Calculated properties

La2AgSi in P2_1/m, No. 11, (010) face, 8.8 Å film / mBEEF (remark: doubtful: it includes the strain energy of another functional's geometry) / surface formation energy: 0.8 J m-2
PrRhGe3 in I4mm, No. 107, (101) face, top layer Pr, then Ge and, on the other side, top layer Ge, then Ge and Rh / r2SCAN / average surface energy: 1.15 J m-2 / half the trace of the mean surface stress tensor (tensile positive): 1.5 N/m
SiB6 in R-3m, No. 166 / r2SCAN / wavelength at the reflectance minimum: 400 nm / dip reflectance: 15 %
Mg2BiSbO6 in R-3, No. 148 / PBEsol / V/N: 13 Å^3/atom
Ag2S2O7 in P-1, No. 2, valence-band holes / r2SCAN + SOC (remark: The holes are so heavy that they may hop rather than move in bands, which the calculation assumes) / maximum power factor divided by relaxation time at 300 K: 7.9 ×10¹⁰ W/(m K² s) / maximum power factor divided by relaxation time at 600 K: 8.4 ×10¹⁰ W/(m K² s) / maximum power factor divided by relaxation time at 900 K: 7.4 ×10¹⁰ W/(m K² s)
Cr(SO4)F in C2/c, No. 15, at 600 K / r2SCAN+U / a-axis lattice thermal conductivity: 4.1 W m⁻¹ K⁻¹ / lattice thermal conductivity along the b axis: 1.5 W m⁻¹ K⁻¹ / LTC along the c-axis: 3.7 W m⁻¹ K⁻¹
CaYAuSi3 in Fmmm, No. 69 / r2SCAN / V/N: 20 Å^3/atom
IrRh3 in Pmmm / SevenNet-0 (machine-learned potential) / V/N: 14 Å^3/atom
amorphous Sn68In32 oxide / r2SCAN+rVV10 (remark: a learned potential made the glass) / mass density: 6.711 g/cm³ / modulus of elasticity in tension: 117.612 GPa / average cation coordination: 5.854 / average distance between bonded atoms: 2.100 Å / formation energy: -1.764 eV/atom
BaTaO2N in P4/mmm, No. 123, valence-band holes / HSE06 + SOC / maximum power factor divided by relaxation time at 300 K: 33 ×10¹⁰ W/(m K² s) / maximum power factor divided by relaxation time at 600 K: 99 ×10¹⁰ W/(m K² s) / maximum power factor divided by relaxation time at 900 K: 160 ×10¹⁰ W/(m K² s)
Rb2ThF6 in P-62m, at 300 K / r2SCAN / κ_lat: 1.9 W m⁻¹ K⁻¹ / lattice thermal conductivity without isotope scattering: 1.9 W m⁻¹ K⁻¹ / lattice contribution to the thermal conductivity with 100 nm grains: 1.6 W m⁻¹ K⁻¹ / thermal diffusivity of the lattice: 0.90 mm²/s / isochoric heat capacity per unit volume: 2.17 MJ/(m³ K) / heat-capacity-weighted anharmonic linewidth (% of frequency): 4.6
Y5Ge3(10-10) (P6_3/mcm) with a MoGe2(001) (Pnma) overlayer / r2SCAN+rVV10 / interfacial work of separation: 2.70 J m-2 / d_min (film–substrate): 2.68 Å / CPD: 2.26 eV
MgAg(110) (Pm-3m)/ZnS(110) (F-43m) contact / r2SCAN+rVV10 with HSE06 band edges (remark: this method failed a lab check: a barrier's change between two metals on one substrate) / n-SBH: 1.24 eV / p-SBH: 2.16 eV
BeAg2SnSe4 in I-42m, No. 121, +1% biaxial strain in the (001) plane / HSE06 / calculated smallest direct gap: 0.700 eV
Ba2MgCu2 in R-3m, (0001) surface / RPBE / Ead of O using RPBE: -2.13 eV / CO adsorption energy using the revised PBE functional of Hammer, Hansen and Nørskov: -0.67 eV / relative adsorption energy Ead(O) − Ead(CO) at the RPBE level: -1.46 eV
TaFe2Ru9Ga2Al4 in P-1 / r2SCAN / shear modulus: 123 GPa / modulus of elasticity in tension: 314 GPa